First-principles data

According to r2SCAN+D3(BJ), tetragonal Na2FrAsS4 (I-42m) has a unit-cell volume of 454.7 Å³ and a number of atoms in the cell of 16.

According to DFT-r2SCAN, tetragonal AuCu3Sr2Ge4 (P-4m2) has a volume of the conventional unit cell of 191.2 Å³, a number of atoms in the cell of 10 and a volume per atom of 19.12 Å³.

At the DFT-r2SCAN level, orthorhombic Zn7Ir4Y3 (Immm) shows a unit cell volume (28 atoms) of 493.1 Å³.

According to MACE-MPA-0+D3(BJ) (machine-learned potential), InGa3TeSe3 (P3m1) has a cell volume of 216.2 Å³ and a number of atoms in the cell of 8.

At the SCAN level, tetragonal ScMgNO (P4/mmm) shows a unit-cell volume of 42.19 Å³ and a number of atoms in the cell of 4.

At the DFT-PBE level, high-pressure Ama2 lithium tetrahydridoborate shows a unit cell volume of 206.9 Å³ and a number of formula units Z of 4.

At the TPSS level, tetragonal Mg4SeTe3 (P-4m2) shows a unit-cell volume of 258.4 Å³, a number of atoms in the cell of 8 and a volume per atom of 32.31 Å³.

According to DFT-r2SCAN, orthorhombic Ir2RhCo2Ca2B4 (Fmmm) has a volume of the unit cell (Z = 4) of 562.3 Å³.